{"formula": "VNb4S8", "sg": "P6_3/mmc, #194", "xc": "r2SCAN", "number of electrons in occupied 4d states per Nb atom": 4.1, "number of electrons in occupied 3d states per V atom": 3.7, "normalized first moment of the occupied V 3d projected density of states about EF [eV]": -2.09, "number of electrons in occupied 3p states per S atom": 4.4, "normalized first moment of the occupied S 3p projected density of states about EF [eV]": -3.77}